DFT results

When orthorhombic barium zirconium oxide (BaZrO3) [Imma] is calculated with r2SCAN meta-GGA, the Froehlich coupling parameter of the electron polaron is 2.27, the electron polaron binding energy is 162 meV, the effective mass of the electron polaron is 0.89 m_0, the hole Fröhlich parameter α_h is 4.06, the binding energy E_pol of a hole polaron is 299 meV and the polaron mass for holes is 5.5 m_0.
When tetragonal InGaAl2Sb4 [I-4] is calculated with HSE06 hybrid DFT, the bulk modulus B_0 is 52 GPa.
We ran r2SCAN meta-GGA on crystalline IrNb on amorphous ZrO2 (remark: a learned potential made the glass) and found that its metal work function after separation from the dielectric is 4.327 eV and its work of adhesion W_ad for rigid separation is 4.279 J/m2.
We ran r2SCAN+rVV10 on Rb2AgSbS4 [P21/c] and found that its elastic constant C11 is 37.0 GPa, its elastic constant C12 is 17.1 GPa, its elastic constant C13 is 15.3 GPa, its elastic constant C22 is 45.7 GPa, its elastic constant C23 is 20.6 GPa and its elastic constant C33 is 41.2 GPa.